Computed values

CaYAu3 in Cmcm was studied in r²SCAN, where its energy above hull equals 107 meV/atom, its cohesive energy equals 4.08 eV/atom, its states at Fermi level equals 0.63 per eV per atom, its unenhanced Sommerfeld coefficient equals 7.40 mJ/(mol K²), its density equals 10.32 g/cm³ and its formation energy with spin-orbit coupling equals -0.802 eV/atom. Y4Zr3O12 in P1 was studied in r²SCAN, where its vibrational entropy (50 K) equals 17 J/(mol K), its vibrational entropy (100 K) equals 78 J/(mol K), its vibrational entropy (200 K) equals 230 J/(mol K), its vibrational entropy (298 K) equals 363 J/(mol K), its vibrational entropy (600 K) equals 652 J/(mol K) and its vibrational entropy (1000 K) equals 884 J/(mol K). Sr2NiSbO6 in Fm-3m was studied in PBEsol+DMFT, where its electronic heat capacity coefficient γ equals 9.98 mJ/(mol K²). Within r2SCAN, quasi-harmonic to first order, at constant pressure, with the electrons' part, if any, Ti4Ta2C5 in C2/m is found to have a heat capacity at constant pressure at 300 K by r2SCAN of 199 J/(mol K). Within PBEsol+DMFT, LaCoNiP2 (100) in I-4m2 (5.7 Å film) is found to have an electronic heat capacity coefficient γ of 4.870 mJ/(mol K²). Mg2Si in P4/nmm was studied in PBEsol, where its lowest optical phonon at the zone centre (negative if imaginary) equals 122.3 cm⁻¹, its mean linear thermal expansion coefficient at 300 K equals 20.52 10⁻⁶/K, its thermal expansion coefficient across the c axis at 300 K equals 25.12 10⁻⁶/K, its thermal expansion coefficient along the c axis at 300 K equals 11.31 10⁻⁶/K, its mean Grüneisen parameter at 300 K equals 1.764 and its heat capacity at constant pressure at 300 K equals 71.34 J/(mol K). Experiment gives Mg2Si (C1 type, Fm-3m) a heat capacity of 67.86 J/(mol K) (298 K). Experiment gives Mg2Si (CaF2 type, Fm-3m) a linear thermal expansion coefficient of 14.8 10⁻⁶/K. Experiment gives Mg2Si (Fm-3m) a Grüneisen parameter of 1.32 (high-temperature value, thermal expansion). Within PBEsol+DMFT, CuAl2-type iron digermanide (FeGe2) (-0.8% uniaxial strain along [001]) is found to have an electronic heat capacity coefficient γ of 33.60 mJ/(mol K²). Within r²SCAN, Ta12W in R-3m is found to have an energy above hull of 100 meV/atom, a cohesive energy of 7.88 eV/atom, a states at Fermi level of 0.57 per eV per atom, an unenhanced Sommerfeld coefficient of 17.6 mJ/(mol K²), a density of 16.29 g/cm³ and a formation energy with spin-orbit coupling of 0.073 eV/atom. Sc2MoGa5 (100) in I4mm (9.2 Å film) was studied in PBEsol+DMFT, where its electronic heat capacity coefficient γ equals 14.472 mJ/(mol K²). Within PBEsol+DMFT, Ni5GeSi in P4/mmm is found to have an electronic heat capacity coefficient γ of 4.312 mJ/(mol K²). Within PBEsol+DMFT, IrCo4 in I4/mmm is found to have an electronic heat capacity coefficient γ of 64.15 mJ/(mol K²). FeIr3 in Pm-3m (+0.75% uniaxial strain along [110]) was studied in PBEsol+DMFT, where its electronic heat capacity coefficient γ equals 14.764 mJ/(mol K²). Within r2SCAN+rVV10, amorphous Sb30Ge9Se61 (remark: a learned potential made the glass) is found to have a vibrational entropy at 300 K of 5.26 k_B per atom and a zero-point energy of 23.6 meV/atom. BaCaP4O12 in P2_1/c was studied in r²SCAN, where its vibrational entropy (50 K) equals 31 J/(mol K), its vibrational entropy (100 K) equals 92 J/(mol K), its vibrational entropy (200 K) equals 214 J/(mol K), its vibrational entropy (298 K) equals 317 J/(mol K), its vibrational entropy (600 K) equals 554 J/(mol K) and its vibrational entropy (1000 K) equals 760 J/(mol K). Within r2SCAN+rVV10, BaAgS2 in P4/mmm is found to have an energy above hull of 58 meV/atom, a cohesive energy of 4.13 eV/atom, a states at Fermi level of 0.26 per eV per atom, an unenhanced Sommerfeld coefficient of 2.44 mJ/(mol K²) and a density of 5.00 g/cm³. SrScPt in P4/nmm was studied in r2SCAN+rVV10, harmonic, where its ratio of the lowest phonon gap's upper edge to its lower (1 if there is no gap) by r2SCAN equals 1.08, its zero-point energy by r2SCAN equals 22.7 meV per atom and its vibrational entropy at 298 K by r2SCAN equals 130.2 J/(mol K). Within r2SCAN+rVV10, SrSbAs in Cm is found to have an energy above hull of 34 meV/atom, a cohesive energy of 3.45 eV/atom, a states at Fermi level of 0.16 per eV per atom, an unenhanced Sommerfeld coefficient of 1.11 mJ/(mol K²), a density of 5.48 g/cm³ and a formation energy with spin-orbit coupling of -0.852 eV/atom. Within r²SCAN, CaCuZn2 in R3m is found to have an energy above hull of 40 meV/atom, a cohesive energy of 2.45 eV/atom, a states at Fermi level of 0.43 per eV per atom, an unenhanced Sommerfeld coefficient of 4.00 mJ/(mol K²) and a density of 4.95 g/cm³. Within r²SCAN, Zr5SbP2 in I4/mcm is found to have an energy above hull of 0.0 meV/atom, a cohesive energy of 5.92 eV/atom, a states at Fermi level of 0.45 per eV per atom, an unenhanced Sommerfeld coefficient of 8.40 mJ/(mol K²), a density of 6.81 g/cm³ and a formation energy with spin-orbit coupling of -1.194 eV/atom. Within r2SCAN, harmonic, Ca2Cd15Al2Si6O32 in P-1 is found to have a ratio of the lowest phonon gap's upper edge to its lower (1 if there is no gap) by r2SCAN of 1.03, a zero-point energy by r2SCAN of 68.6 meV per atom and a vibrational entropy at 298 K by r2SCAN of 1237 J/(mol K). Within r²SCAN, Y6Mg23 in Fm-3m is found to have an energy above hull of 13 meV/atom, a cohesive energy of 2.28 eV/atom, a states at Fermi level of 0.59 per eV per atom, an unenhanced Sommerfeld coefficient of 40.3 mJ/(mol K²) and a density of 2.52 g/cm³. La2Pd3InSi4 in P-4m2 was studied in r²SCAN, where its energy above hull equals 33 meV/atom, its cohesive energy equals 4.95 eV/atom, its states at Fermi level equals 0.34 per eV per atom, its unenhanced Sommerfeld coefficient equals 8.0 mJ/(mol K²) and its density equals 7.14 g/cm³. Within r²SCAN, V3Cr2Ga3 in Imm2 is found to have an energy above hull of 84 meV/atom, a cohesive energy of 3.83 eV/atom, a states at Fermi level of 0.43 per eV per atom, an unenhanced Sommerfeld coefficient of 8.08 mJ/(mol K²) and a density of 6.84 g/cm³. Within PBEsol+DMFT, YFe6Si6 (10-11) in P6/mmm (3.7 Å film) is found to have an electronic heat capacity coefficient γ of 255.6 mJ/(mol K²). Within r²SCAN, Ca2Pt3Sb in R-3m is found to have an energy above hull of 81 meV/atom, a cohesive energy of 4.93 eV/atom, a states at Fermi level of 0.35 per eV per atom, an unenhanced Sommerfeld coefficient of 4.98 mJ/(mol K²), a density of 10.95 g/cm³ and a formation energy with spin-orbit coupling of -0.943 eV/atom. Sr5TeSe4 in I4/m was studied in r2SCAN+rVV10, where its isochoric heat capacity (50 K) equals 113 J/(mol K), its isochoric heat capacity (100 K) equals 198 J/(mol K), its isochoric heat capacity (200 K) equals 235 J/(mol K), its isochoric heat capacity (298 K) equals 243 J/(mol K), its isochoric heat capacity (600 K) equals 248 J/(mol K) and its isochoric heat capacity (1000 K) equals 249 J/(mol K). Within PBEsol+DMFT, CoB in Cmcm is found to have an electronic heat capacity coefficient γ of 1.958 mJ/(mol K²). Experimentally, CoB (Pnma) has a Sommerfeld coefficient of 0.66 mJ/(mol K²). Within r²SCAN, LiNiU2S5 in Cmc2_1 is found to have an energy above hull of 37 meV/atom, a cohesive energy of 5.05 eV/atom, a states at Fermi level of 0.40 per eV per atom, an unenhanced Sommerfeld coefficient of 8.46 mJ/(mol K²), a density of 6.84 g/cm³ and a formation energy with spin-orbit coupling of -1.497 eV/atom. glassy Sb0.48Te0.35Se0.17 was studied in r2SCAN+rVV10 (remark: a learned potential made the glass), where its vibrational entropy at 300 K equals 5.89 k_B per atom and its zero-point energy equals 18.1 meV/atom. La8IrPt3Te4 in R-3m was studied in r2SCAN+rVV10, where its energy above hull equals 37 meV/atom, its cohesive energy equals 5.82 eV/atom, its states at Fermi level equals 0.58 per eV per atom, its unenhanced Sommerfeld coefficient equals 21.8 mJ/(mol K²), its density equals 8.15 g/cm³ and its formation energy with spin-orbit coupling equals -1.438 eV/atom. Sr3VO6 in Cmc2_1 was studied in r²SCAN, where its vibrational entropy (50 K) equals 24 J/(mol K), its vibrational entropy (100 K) equals 76 J/(mol K), its vibrational entropy (200 K) equals 173 J/(mol K), its vibrational entropy (298 K) equals 247 J/(mol K), its vibrational entropy (600 K) equals 401 J/(mol K) and its vibrational entropy (1000 K) equals 524 J/(mol K). Within PBEsol+DMFT, HfMoSnS6 in Cm is found to have an electronic heat capacity coefficient γ of 6.291 mJ/(mol K²).